ScZr2Zn3 [P4/mmm] / PET-MAD-S 1.6 (machine-learned potential) / unit cell volume: 110.5 Å³ / number of formula units Z: 1 / volume per atom: 18.42 Å³
SrMgZn2Si2 [P-3m1] / DFT (PBEsol) / unit cell volume: 116.9 Å³ / number of atoms in the cell: 6 / volume per atom: 19.48 Å³
VN [P63/mmc] / DFT (r2SCAN) / cell volume: 35.28 Å³ / number of atoms in the cell: 4 / volume per atom: 8.820 Å³
CuGa3P2Se2 [P-4m2] / hybrid DFT (HSE06) / cell volume (Z = 1): 169.9 Å³ / volume per atom: 21.24 Å³
Re2P [Pnma] / r2SCAN, at 300 K with vibrations / unit cell volume: 164.6 Å³ / number of formula units Z: 4
trigonal Mn₂Mg₇O₉ [#162] / r2SCAN+U / conventional cell volume (18 atoms): 174.8 Å³ / volume per atom: 9.710 Å³
orthorhombic Cu₃Li₂NaTe₃ [#44] / hybrid DFT (HSE06) / cell volume V (18 atoms): 363.1 Å³
monoclinic Pd₄CoFe [#8] / EAM (force field) / cell volume V: 165.4 Å³ / number of formula units Z: 2